Crystal	Symmetry	Theory	Result
wurtzite AlSb	P63mc	LDA	unit cell volume (Z = 2) 113.5 Å³; volume per atom 28.38 Å³
Hf$_3$MoRu$_2$	#123	r²SCAN	unit cell volume (6 atoms) 103.6 Å³
MgIrAgIn	P-43m	PBEsol	unit cell volume 268.9 Å³; number of formula units Z 4; volume per atom 16.81 Å³
MnNiP	#11	r²SCAN	unit cell volume (Z = 6) 216.7 Å³
Al$_6$As$_5$Sb	#115	PET-OMAD-S (machine-learned potential)	unit cell volume 286.3 Å³; number of formula units Z 1
CuSnAsTe	#160	LDA	unit cell volume (hexagonal axes, 12 atoms) 313.2 Å³
Eu$_2$Ni$_2$Hg	#65	r²SCAN	unit cell volume 219.0 Å³; number of atoms in the cell 10
half-Heusler ZrPdSn	-	r2SCAN+rVV10	unit cell volume 254.4 Å³; number of atoms in the cell 12; volume per atom 21.20 Å³
AgCd$_2$BS$_4$	#121	r²SCAN	unit cell volume (16 atoms) 330.1 Å³
Ag$_5$CdAl$_2$	#25	PBEsol	unit cell volume (Z = 1) 133.2 Å³
C11b niobium disilicide	-	r²SCAN	unit cell volume 87.90 Å³; number of formula units Z 2; volume per atom 14.65 Å³
ordered Zr$_{0.5}$Ti$_{0.5}$Br$_2$	#31	r2SCAN+D3	unit cell volume (12 atoms) 296.0 Å³
CuIn$_3$Sb$_2$Te$_2$	#115	HSEsol	unit cell volume 253.4 Å³; number of atoms in the cell 8; volume per atom 31.68 Å³
ordered Ga$_{0.5}$Al$_{0.5}$P$_{0.25}$Sb$_{0.75}$	#38	r2SCAN+D4	unit cell volume (16 atoms) 424.1 Å³
MnFePt$_6$	#225	PBEsol	unit cell volume (Z = 4) 463.5 Å³
La$_2$GaAlO$_6$	#148	r²SCAN	unit cell volume (hexagonal axes) 340.2 Å³; number of formula units Z 3
Zn$_4$Se$_2$TeS	#42	SevenNet-0 (machine-learned potential)	unit cell volume 773.2 Å³; number of formula units Z 4
Zn$_2$ScTi$_2$TaO$_{10}$	#57	r2SCANh	unit cell volume (64 atoms) 768.6 Å³
LiCdInTeSe$_2$	#1	r²SCAN	unit cell volume 350.4 Å³; number of atoms in the cell 12
rock-salt yttrium nitride	-	PBEsol	unit cell volume 114.4 Å³; number of formula units Z 4; volume per atom 14.31 Å³
As$_4$Te$_3$S$_3$	#8	r2SCAN+D3(BJ)	unit cell volume 506.1 Å³; number of formula units Z 2; volume per atom 25.30 Å³
6H-B Ba$_3$NiSb$_2$O$_9$	-	HSE06+D3	unit cell volume (30 atoms) 403.8 Å³
LaSbTe	#62	r²SCAN	unit cell volume 382.9 Å³; number of atoms in the cell 12
Y3Sc2GaN6	Cmmm	r²SCAN	unit cell volume 311.7 Å³; number of formula units Z 2
ordered MnRh$_2$Se$_{1.5}$S$_{2.5}$	#6	r²SCAN	unit cell volume 254.1 Å³; number of atoms in the cell 14
Na$_2$ZnSn$_2$As$_4$	#115	r2SCAN+rVV10	unit cell volume (9 atoms) 223.1 Å³
Hf$_5$NbN$_6$	#12	MACE-MPA-0 (machine-learned potential)	unit cell volume 277.6 Å³; number of atoms in the cell 24
ordered Cd$_{0.6}$Zn$_{0.4}$S$_{0.8}$Se$_{0.2}$	#160	PBE	unit cell volume (hexagonal axes) 730.5 Å³; number of atoms in the cell 30
SnSiGe$_2$	#186	PBEsol	unit cell volume 199.5 Å³; number of formula units Z 2; volume per atom 24.94 Å³
Sc$_2$RhSi	#38	r²SCAN	unit cell volume 143.9 Å³; number of atoms in the cell 8
K$_2$SbNbO$_6$	#225	MACE-MPA-0 (machine-learned potential)	unit cell volume (40 atoms) 524.3 Å³
Ca$_4$HfPtO$_8$	#10	PBEsol	unit cell volume 177.7 Å³; number of atoms in the cell 14